First-principles data

Np3YRb4O12 in I4/mmm by r2SCAN+U => calculated E_g^SOC 1.33 eV
Cd8Cu15LiSi8Se24S8 in P1 by r2SCANh => calculated E_g^SOC 1.62 eV, crystal density 5.10 g/cm³, signed distance to the hull of all other phases (positive above) 5 meV/atom
Hf0.886Zr0.114S2 in P-3m1, chemically disordered alloy by HSE06 => calculated E_g^SOC 1.82 eV, calculated minimum of E_c(k) − E_v(k) over the k-points evaluated 2.74 eV, calculated bowing parameter b of the energy gap 0.15 eV
SnCd32Se23S8 in Cm by HSEsol => calculated E_g^SOC 0.76 eV, crystal density 5.51 g/cm³, signed distance to the hull of all other phases (positive above) 39 meV/atom